DFT results

DFT (r2SCAN) gives cerium nickel borocarbide (CeNi2B2C) (space group No. 139) a unit cell volume of 133.3 Å³ and a number of atoms in the cell of 12.
DFT (r2SCAN) predicts that O6PSrV (space group No. 14) has a unit cell volume (Z = 4) of 456.8 Å³.